formula	symmetry	theory	shortest Zr–N bond length [Å]	shortest Fe–Zr bond length [Å]
FeZr6N4	Cmcm	r2SCAN	2.26	2.54